Q: What does r2SCAN+rVV10 give for Cu$_{2}$SiTe$_{4}$ (space group I$\bar{4}$2m)?
A: The real dielectric function ε$_{1}$(633 nm) is 2.2 and the imaginary dielectric function ε$_{2}$(633 nm) is 2.4.

Q: What does DFT (r2SCAN) give for Mg$_{2}$NiRuGe$_{2}$ (space group Ibam)?
A: The real dielectric function ε$_{1}$(633 nm) is -0.81 and the imaginary dielectric function ε$_{2}$(633 nm) is 15.

Task: estimate the DFT (r2SCAN) result for Na8CmO6 (space group P-1).
Answer: effective DOS N$_{v}$ (T = 300 K) 5.6e+20 cm⁻³, E(VB) − E(VB−1) in the spin channel of the valence-band maximum 0.00 eV and energy separation between the spin-up and spin-down valence-band maxima 0.78 eV

Q: What does DFT (PBEsol) give for an iron substitutional on gold (Fe$_{\mathrm{Au}}$) in Nb$_{3}$Au$_{2}$ (space group I4/mmm) (1 in 10)?
A: The substitutional energy is 1.03 eV.

Task: estimate the DFT (r2SCAN) result for TiMnRu$_{2}$ (space group Fm$\bar{3}$m).
Answer: absorption cross section per unit volume of a small sphere in water from 400 to 700 nm 8.3 μm²/μm³ and absorption cross section per unit volume of a small sphere in water from 700 to 1350 nm 4.2 μm²/μm³

Task: estimate the DFT (r2SCAN) result for RaPbSi2O6 (space group Cmcm) (at 300 K).
Answer: median heat-carrier speed in the most thermally conductive direction 2.0 km s⁻¹

Task: estimate the GW (G0W0@HSE06) result for 1T-HfS2 (space group P-3m1) (+3% uniaxial strain along [1-100], other dimensions held).
Answer: calculated bandgap energy 2.26 eV
When HfS2 (P-3m1) is measured, the band gap is 1.96 eV (n-type).

Q: What does DFT (r2SCAN) give for the GaLa3OS5(001) surface (space group Pnma) (S termination above GaS, from the bulk band edges)?
A: The surface ionisation energy is 6.34 eV.

Task: estimate the r2SCAN + spin-orbit coupling result for NaCd2Cl5 (space group Cmcm).
Answer: spin splitting ΔE$_{VB}$ 0.00 meV, α (VB spin splitting) 0.00 eV Å, energy separation of the spin-split conduction bands 0.00 meV and SOC-induced spin-splitting parameter α (conduction band) 0.00 eV Å

Q: What does DFT (r2SCAN) give for MgCuP(11$\bar{2}$0) (space group P6$_{3}$mc) (11.8 Å film) (remark: doubtful: the cells may differ in a second way, such as a distortion that only some of them made, so their differences needn't come from the stated change)?
A: The surface energy σ is 0.86 J m⁻².

Task: estimate the DFT (r2SCAN) result for TiTa5Fe6 (space group Immm).
Answer: g(E$_{F}$) 0.61 per eV per atom

Q: What does r2SCAN+rVV10 give for TlTbP$_{2}$Se$_{6}$ (space group P2$_{1}$)?
A: The volume per atom is 25.9 Å³/atom.